DFT results

Compound	Symmetry	Theory	Result
CdLi₂S₄Sn	#121	PBEsol+D3(BJ)	elastic constant C13 37.57 GPa; elastic constant C33 48.07 GPa; elastic constant C44 19.57 GPa; Poisson's ratio (Hill average) 0.351; longitudinal speed of sound in a polycrystal 4.246 km/s; transverse speed of sound in a polycrystal 2.036 km/s
AgS₂Y	#113	GGA-PBEsol	elastic constant C13 51.13 GPa; elastic constant C33 95.20 GPa; elastic constant C44 32.36 GPa; Poisson's ratio (Hill average) 0.299; longitudinal speed of sound in a polycrystal 4.715 km/s; transverse speed of sound in a polycrystal 2.525 km/s
Ta2MnPd9	P4/mmm	r²SCAN	elastic constant C13 153.6 GPa; elastic constant C33 274.8 GPa; elastic constant C44 109.5 GPa; largest spin moment on one atom 4.441 μB; Poisson's ratio (Hill average) 0.305; longitudinal speed of sound in a polycrystal 5.022 km/s
S₃TeTiW	#156	rVV10	elastic constant C13 14.10 GPa; elastic constant C33 59.25 GPa; elastic constant C44 8.05 GPa; largest spin moment on one atom 0.092 μB; Poisson's ratio (Hill average) 0.285
Sc2GaAlN4	P3m1	GGA-PBEsol	elastic constant C13 123.9 GPa; elastic constant C33 216.9 GPa; elastic constant C44 57.58 GPa; Poisson's ratio (Hill average) 0.330; longitudinal speed of sound in a polycrystal 7.840 km/s; transverse speed of sound in a polycrystal 3.949 km/s
CoMo₈	#139	r²SCAN	elastic constant C13 174.5 GPa; elastic constant C33 441.5 GPa; elastic constant C44 107.8 GPa; largest spin moment on one atom 1.986 μB; Poisson's ratio (Hill average) 0.312; longitudinal speed of sound in a polycrystal 6.366 km/s
CsKSe	P42/mmc	GGA-PBEsol	elastic constant C13 9.57 GPa; elastic constant C33 25.73 GPa; elastic constant C44 3.32 GPa; Poisson's ratio (Hill average) 0.347; longitudinal speed of sound in a polycrystal 2.612 km/s; transverse speed of sound in a polycrystal 1.263 km/s
chalcopyrite CdSb₂Si	-	r²SCAN	elastic constant C13 40.60 GPa; elastic constant C33 69.74 GPa; elastic constant C44 34.90 GPa; Poisson's ratio (Hill average) 0.283; longitudinal speed of sound in a polycrystal 4.045 km/s; transverse speed of sound in a polycrystal 2.224 km/s